We ran r2SCAN+rVV10 on CdInAsS [R3m] and found that its cell volume (hexagonal axes, 12 atoms) is 319.9 Å³.
We ran DFT-PBEsol on Sr₂As (strontium arsenide) [I4/mmm, no. 139] and found that its unit cell volume is 378.9 Å³ and its number of formula units Z is 4.
We ran HISS+SOC on W₃B₄ (tungsten boride) [Immm, no. 71] and found that its unit cell volume is 132.3 Å³ and its number of formula units Z is 2.
When RbBi2 [Fd-3m] is calculated with DFT (r2SCAN), the unit cell volume is 892.6 Å³ and the number of formula units Z is 8.
We ran SevenNet-l3i5 (machine-learned potential) on MgHg4Te5 [R3m] and found that its volume of the unit cell (hexagonal axes, 30 atoms) is 1098 Å³ and its volume per atom is 36.59 Å³.
When Ca₅Ga₄Ge (calcium gallium germanide) [P4/mmm, no. 123] is calculated with DFT (LDA), the unit-cell volume (10 atoms) is 223.2 Å³.
We ran DFT (r2SCAN) on Sc₂CO [R3̄m, no. 166] and found that its volume of the conventional unit cell (hexagonal axes) is 196.3 Å³ and its number of atoms in the cell is 12.
When NdCo₂As₂ (neodymium cobalt arsenide) [I4/mmm, no. 139] is calculated with DFT (r2SCAN), the volume of the conventional unit cell (Z = 2) is 164.7 Å³.
We ran DFT (r2SCAN) on BaGa₂Ge₂ (barium gallium germanide) [I4/mmm, no. 139] and found that its cell volume V (Z = 2) is 235.8 Å³.
We ran DFT-PBEsol on the Zr-Ga compound Zr₃Ga [Pm3̄n, no. 223] and found that its unit cell volume (8 atoms) is 160.4 Å³.
When Ag₂ZnCl₄ (silver zinc chloride) [I4̄2m, no. 121] is calculated with HSEsol, the volume of the unit cell (14 atoms) is 380.0 Å³.
When In₇As₃Sb₄ [R3m, no. 160] is calculated with DFT-PBEsol, the unit cell volume (hexagonal axes) is 1336 Å³ and the number of atoms in the cell is 42.
We ran DFT-PBEsol on Sc₆TaO₁₂ (scandium tantalum oxide) [R3̄, no. 148] and found that its volume of the unit cell (hexagonal axes, 57 atoms) is 642.4 Å³.
We ran HSEsol on chalcopyrite CuAlS₂ and found that its unit cell volume is 290.2 Å³ and its number of atoms in the cell is 16.
When Cu [Fm-3m] is calculated with DFT (r2SCAN), the unit cell volume (4 atoms) is 45.77 Å³ and the volume per atom is 11.44 Å³.
When the Ti-Nb-V compound TiNb₂V [F4̄3m, no. 216] is calculated with DFT (r2SCAN), the unit cell volume (Z = 4) is 265.5 Å³.